DFT results

According to DFT-r2SCAN, YAl2Ge (space group P4/mmm) has a plasma frequency ωp of 6.59 eV, a Fermi-surface rms average of vF of 9.67 ×10⁵ m/s, a λ × ρ0 of 12.0 ×10⁻¹⁶ Ω m², a min. plasma freq. of 6.41 eV, an ωp,max of 6.95 eV and a figure of merit ρλ along the optimal transport axis of 10.6 ×10⁻¹⁶ Ω m².
At the DFT-r2SCAN level, TiRhIrPt (space group Pmmm) shows a plasma frequency ωp of 5.40 eV, a Fermi-surface rms average of vF of 6.14 ×10⁵ m/s, a λ × ρ0 of 10.8 ×10⁻¹⁶ Ω m², a min. plasma freq. of 5.14 eV, an ωp,max of 5.68 eV and a figure of merit ρλ along the optimal transport axis of 9.87 ×10⁻¹⁶ Ω m².